{"compound": "ScAlCO", "space_group": "P63mc", "system": "Si on Al's site", "method": "HSE06", "transition level above valence band (+1/0) [eV]": 2.15, "transition level below conduction band (+1/0) [eV]": 0.02}
{"compound": "magnesium selenate", "space_group": "Cmcm", "system": "O vacancy (VO), on the 8f position with (x, y, z) = (0, 0.24, 0.04)", "method": "r2SCAN with HSE06 band edges", "remark": "further charges may be stable", "transition level above valence band (+1/0) [eV]": 0.93}
{"compound": "Cu2MoS4", "space_group": "P-42m", "system": "S vacancy", "method": "HSE06", "transition level above valence band (+1/0) [eV]": 0.31, "transition level below conduction band (+1/0) [eV]": 1.52}
{"compound": "o-hafnium oxide", "space_group": "Pca2_1", "system": "O vacancy (VO), site 4a: 0.13 0.43 0.36", "method": "r2SCAN with HSE06 band edges", "remark": "further charges may be stable", "transition level above valence band (+2/+1) [eV]": 3.59, "transition level below conduction band (+2/+1) [eV]": 2.49, "transition level above valence band (+1/0) [eV]": 4.10, "transition level below conduction band (+1/0) [eV]": 1.98}
{"compound": "K2AuP", "space_group": "Cmcm", "system": "P vacancy", "method": "r2SCAN+rVV10 with HSE06 band edges", "transition level above valence band (+1/0) [eV]": 1.46, "transition level below conduction band (+1/0) [eV]": 0.03}
{"compound": "ordered Hf0.75Ti0.25O2", "space_group": "P-1", "system": "Cl-for-O substitution (ClO), Wyckoff position 2i (0.43, 0.66, 0.92)", "method": "HSE06", "remark": "further charges may be stable", "transition level above valence band (+1/0) [eV]": 3.52, "transition level below conduction band (+1/0) [eV]": 1.15}
{"compound": "Cu3NbSe2S2", "space_group": "Cmm2", "system": "N-for-S substitution (NS)", "method": "DD-RSH-CAM", "transition level above valence band (+1/0) [eV]": 0.68, "transition level below conduction band (+1/0) [eV]": 2.10, "transition level above valence band (0/-1) [eV]": 1.19, "transition level below conduction band (0/-1) [eV]": 1.58}
{"compound": "quartz-type germanium dioxide", "system": "Hf-for-Ge substitution paired with an Y-for-Ge substitution (HfGe–YGe)", "method": "PBE0", "remark": "Hf_Ge–Y_Ge(0) is lower with its parts further apart; Hf_Ge–Y_Ge(-1) is lower with its parts further apart", "transition level above valence band (0/-1) [eV]": 2.59}
{"compound": "Cd5OS4", "space_group": "I-4m2", "system": "Tb-for-Cd substitution (TbCd), Wyck. 4e, frac. coords [0, 0, 0.22]", "method": "r2SCAN with HSE06 band edges", "remark": "4f levels left out", "transition level above valence band (+1/0) [eV]": 1.72, "transition level below conduction band (+1/0) [eV]": 0.02}
{"compound": "kesterite Ag2ZnSiSe4", "system": "Si vacancy (VSi)", "method": "HSE06", "remark": "further charges may be stable", "transition level above valence band (+2/+1) [eV]": 0.67, "transition level below conduction band (+2/+1) [eV]": 1.30, "transition level above valence band (+1/0) [eV]": 0.69, "transition level below conduction band (+1/0) [eV]": 1.28}
{"compound": "K3Ge(OH)S3·H2O", "space_group": "P-1", "system": "S vacancy (VS), Wyckoff position 2i (0.23, 0.27, 0.91)", "method": "r2SCAN with HSE06 band edges", "remark": "further charges may be stable", "transition level above valence band (+2/0) [eV]": 1.74, "transition level below conduction band (+2/0) [eV]": 2.53}
{"compound": "indium monoxide", "space_group": "I4/mmm", "system": "C-for-O substitution (CO)", "method": "r2SCAN with HSE06 band edges", "transition level above valence band (+3/+2) [eV]": 0.05, "transition level below conduction band (+3/+2) [eV]": 1.58}
{"compound": "Sr3AlAs3", "space_group": "Cmce", "system": "C on As's site, site 8f at 0 0.21 0.4", "method": "r2SCAN+rVV10 with HSE06 band edges", "transition level above valence band (0/-1) [eV]": 0.44, "transition level below conduction band (0/-1) [eV]": 1.14}
{"compound": "Ir3Si5", "space_group": "P2_1/c", "system": "B-for-Si substitution (BSi), Wyck. 4e, frac. coords [0.26, 0.51, 0.71]", "method": "HSE06", "transition level above valence band (0/-1) [eV]": 0.01, "transition level below conduction band (0/-1) [eV]": 1.49}
{"compound": "BiSnBS4", "space_group": "P21", "system": "Bi vacancy", "method": "HSE06", "transition level above valence band (-1/-3) [eV]": 1.07, "transition level below conduction band (-1/-3) [eV]": 0.98}
{"compound": "Ag2GeS3", "space_group": "Cmc2_1", "system": "Ag interstitial (Ag_i)", "method": "r2SCAN with HSE06 band edges", "transition level above valence band (+1/-1) [eV]": 1.46, "transition level below conduction band (+1/-1) [eV]": 0.17}
{"compound": "bismuth titanate", "space_group": "Pc", "system": "Sn-for-Bi substitution (SnBi), site 2a: 0.45 0.25 0.74", "method": "HSE06", "transition level above valence band (+1/-1) [eV]": 2.43, "transition level below conduction band (+1/-1) [eV]": 1.40}
{"compound": "RbNaS", "space_group": "P4/nmm", "system": "Cl-for-S substitution (ClS)", "method": "r2SCAN+rVV10 with HSE06 band edges", "remark": "further charges may be stable", "transition level above valence band (+1/0) [eV]": 3.39, "transition level below conduction band (+1/0) [eV]": 0.08}
{"compound": "ordered Mg0.5Cd0.5O", "space_group": "R-3m", "system": "Li-for-Mg substitution (LiMg)", "method": "r2SCAN with HSE06 band edges", "transition level above valence band (0/-1) [eV]": 0.70, "transition level below conduction band (0/-1) [eV]": 2.23}
{"compound": "hexagonal lanthanum oxide", "space_group": "P-3m1", "system": "Ge-for-La substitution paired with a Ge-for-La substitution (GeLa–GeLa)", "method": "HSE06", "transition level above valence band (+2/0) [eV]": 2.98, "transition level below conduction band (+2/0) [eV]": 2.33, "transition level above valence band (0/-2) [eV]": 3.56, "transition level below conduction band (0/-2) [eV]": 1.74}
{"compound": "wurtzite GaN", "space_group": "P63mc", "system": "As on N's site next to interstitial Be", "method": "r2SCAN", "remark": "the host may rearrange around As_N–Be_i(0)", "transition level above valence band (+2/0) [eV]": 2.43}
{"compound": "ordered Hf0.5Zr0.5O2", "space_group": "Pc", "system": "La-for-Zr substitution paired with a Sr-for-Hf substitution (LaZr–SrHf), atomically ordered alloy", "method": "HSE06", "transition level above valence band (0/-1) [eV]": 0.78, "transition level below conduction band (0/-1) [eV]": 4.80, "transition level above valence band (-1/-3) [eV]": 1.44, "transition level below conduction band (-1/-3) [eV]": 4.14}
{"compound": "CaZn2As2", "space_group": "P-3m1", "system": "Zn on Ca's site", "method": "HSE06", "transition level above valence band (0/-1) [eV]": 0.88, "transition level below conduction band (0/-1) [eV]": 0.40}
{"compound": "Ag2Ga2Te3Se", "space_group": "C2", "system": "Fe on Ga's site", "method": "r2SCAN+rVV10 with HSE06 band edges", "transition level above valence band (0/-1) [eV]": 0.71, "transition level below conduction band (0/-1) [eV]": 0.55}